r2SCAN+rVV10 with HSE06 band edges gives the TiAl(101)/baddeleyite-type ZrO2(111) interface a Schottky barrier Φ_n of 1.08 eV.
r2SCAN+rVV10 with HSE06 band edges gives I4/mmm Hf3Te2(001) on Cmc21 K2Se3(010) (remark: this method failed a lab check: a barrier's change between two metals on one substrate) a Schottky barrier Φ_n of 0.93 eV and a Schottky barrier Φ_p of 0.56 eV.
r2SCAN+rVV10 with HSE06 band edges predicts that Ta2Se3(10-1)/RbGeI3(110) (remark: this method failed a lab check: a barrier's change between two metals on one substrate) has a Schottky barrier Φ_n of -0.04 eV and a Schottky barrier Φ_p of 0.39 eV.
r2SCAN with HSE06 band edges predicts that Co2Si in contact with Si(111), with segregated Pt (remark: this method failed its lab check) has a Schottky barrier Φ_n of 0.56 eV and a Schottky barrier Φ_p of 0.56 eV.
r2SCAN with HSE06 band edges gives V3Si in contact with Si(111), with segregated Ga (remark: this method failed its lab check) a Schottky barrier Φ_n of 0.47 eV and a Schottky barrier Φ_p of 0.65 eV.
r2SCAN+rVV10 with HSE06 band edges gives HfIr3(110)/ScAl3N4(010) [wurtzite (11-20)] (remark: this method failed a lab check: a barrier's change between two metals on one substrate) a Schottky barrier Φ_n of 2.52 eV and a Schottky barrier Φ_p of 2.52 eV.
r2SCAN with hybrid band edges predicts that GaN covered by a-Be0.6Y0.4O1.2 (remark: a learned potential made the glass; this method failed a lab check: barrier for electrons) has a conduction-edge offset (Be0.6Y0.4O1.2 relative to GaN) of 2.047 eV.
r2SCAN with HSE06 band edges predicts that TaV2 in contact with CdTe(001) (remark: this method failed its lab check) has a Schottky barrier Φ_n of 0.49 eV and a Schottky barrier Φ_p of 0.75 eV.
r2SCAN with HSE06 band edges predicts that MgCu2 in contact with 3C-SiC(001) (remark: this method failed its lab check) has a Schottky barrier Φ_n of 0.48 eV and a Schottky barrier Φ_p of 1.74 eV.
r2SCAN with HSE06 band edges gives IrGa in contact with SiGe(110) (remark: this method failed its lab check) a Schottky barrier Φ_n of 0.80 eV and a Schottky barrier Φ_p of 0.24 eV.
r2SCAN with HSE06 band edges predicts that Lu in contact with InGaP2(110) (remark: this method failed a lab check: a barrier's change between two contacts on one III–V crystal; this method failed a lab check: a barrier's change between two nitrides or other such compounds on Si or Ge) has a Schottky barrier Φ_n of 0.684 eV and a Schottky barrier Φ_p of 1.05 eV.
r2SCAN+rVV10 with HSE06 band edges gives PdTe2(0001)/CuInO2(11-20) (remark: this method failed a lab check: a barrier's change between two metals on one substrate) a Schottky barrier Φ_n of 0.79 eV and a Schottky barrier Φ_p of 0.89 eV.
r2SCAN+rVV10 with HSE06 band edges predicts that TaTe2(20-1)/LaInO3(110) (remark: this method failed a lab check: a barrier's change between two metals on one substrate) has a Schottky barrier Φ_n of 1.68 eV and a Schottky barrier Φ_p of 2.67 eV.
r2SCAN with HSE06 band edges gives Sc5Si3 in contact with InAlP2(110) (remark: this method failed its lab check) a Schottky barrier Φ_n of 0.72 eV and a Schottky barrier Φ_p of 1.52 eV.
r2SCAN+rVV10 with HSE06 band edges predicts that Al(110)/K2Pt(110), fit 3 (remark: this method failed a lab check: a barrier's change between two metals on one substrate) has a Schottky barrier Φ_n of 0.278 eV and a Schottky barrier Φ_p of 1.55 eV.
r2SCAN+rVV10 with HSE06 band edges gives Pm-3m HfRu(110) on P63/mmc WSe2(0001) (remark: this method failed a lab check: a barrier's change between two metals on one substrate) a Schottky barrier Φ_n of 0.55 eV and a Schottky barrier Φ_p of 0.86 eV.
r2SCAN+rVV10 with HSE06 band edges gives Au(111)/BaWO4(112), fit 3 (remark: this method failed a lab check: a barrier's change between two metals on one substrate) a Schottky barrier Φ_n of 2.91 eV and a Schottky barrier Φ_p of 3.30 eV.
r2SCAN+rVV10 with HSE06 band edges gives monolayer MoTe2 on Cu(111) (remark: this method failed a lab check: a barrier's change between two contacts, against spectra) a Schottky barrier Φ_n of 0.556 eV and a Schottky barrier Φ_p of 0.820 eV.
r2SCAN+rVV10 with HSE06 band edges predicts that the Pt(111)–1L-α-In2Se3 (tetrahedral In down) interface (remark: this method failed a lab check: a barrier's change between two contacts, against spectra) has a Schottky barrier Φ_n of 0.644 eV and a Schottky barrier Φ_p of 0.893 eV.
r2SCAN with HSE06 band edges predicts that ErSi in contact with Si(111) (remark: this method failed its lab check; 4f levels left out) has a Schottky barrier Φ_n of 0.43 eV and a Schottky barrier Φ_p of 0.68 eV. Measurements on ErSi on Si find a Schottky barrier for electrons of 0.28 eV (film, to inversion layer on p-type Si) and a Schottky barrier for holes of 0.84 eV (p-type substrate).
r2SCAN+rVV10 with HSE06 band edges gives Ru(0001) on Y2SiO5(−111) (X2 oxyorthosilicate structure) a Schottky barrier Φ_n of 2.94 eV.
r2SCAN+rVV10 with HSE06 band edges predicts that Im-3m Fe(100) on Fd-3m ZnGa2O4(100) (remark: this method failed a lab check: a barrier's change between two metals on one substrate) has a Schottky barrier Φ_n of 0.516 eV and a Schottky barrier Φ_p of 3.90 eV.
r2SCAN with hybrid band edges gives GaN covered by a-Ga0.6Nb0.4O1.9 (remark: a learned potential made the glass; this method failed a lab check: barrier for electrons) a conduction-edge offset (Ga0.6Nb0.4O1.9 relative to GaN) of 1.182 eV.
r2SCAN+rVV10 with HSE06 band edges predicts that Al3Sc(111) on SrF2(111) (fluorite structure) has a Schottky barrier Φ_n of 2.35 eV.
r2SCAN with HSE06 band edges gives ScPd2Ga in contact with InP(001) (remark: this method failed its lab check) a Schottky barrier Φ_n of 0.27 eV and a Schottky barrier Φ_p of 1.07 eV.
r2SCAN+rVV10 with HSE06 band edges predicts that Pm-3m TiTc(100) on Pm-3m SrZrO3(100) (remark: this method failed a lab check: a barrier's change between two metals on one substrate) has a Schottky barrier Φ_n of 1.73 eV and a Schottky barrier Φ_p of 3.12 eV.
r2SCAN+rVV10 with HSE06 band edges gives Zr(10-10)/Se(10-10) (remark: this method failed a lab check: a barrier's change between two metals on one substrate) a Schottky barrier Φ_n of 1.39 eV and a Schottky barrier Φ_p of 0.18 eV.
r2SCAN+rVV10 with HSE06 band edges predicts that the Rh(111)/ScPO4(100) interface has a Schottky barrier Φ_n of 2.49 eV.
r2SCAN+rVV10 with HSE06 band edges gives the Fe(110)/CaWO4(001) interface a Schottky barrier Φ_n of 1.25 eV.
r2SCAN+rVV10 with HSE06 band edges predicts that MoP(0001)/rhombohedral MoS2(0001) (remark: this method failed a lab check: a barrier's change between two metals on one substrate) has a Schottky barrier Φ_n of 0.51 eV and a Schottky barrier Φ_p of 0.90 eV.
r2SCAN with HSE06 band edges predicts that CoAl in contact with InAlP2(001) (remark: this method failed a lab check: a barrier's change between two contacts on one III–V crystal; this method failed a lab check: a barrier's change between two nitrides or other such compounds on Si or Ge) has a Schottky barrier Φ_n of 0.90 eV and a Schottky barrier Φ_p of 1.33 eV.
r2SCAN+rVV10 with HSE06 band edges predicts that Pt(111)/SrSb2O6(10-11) (remark: this method failed a lab check: a barrier's change between two metals on one substrate) has a Schottky barrier Φ_n of 1.71 eV and a Schottky barrier Φ_p of 3.15 eV.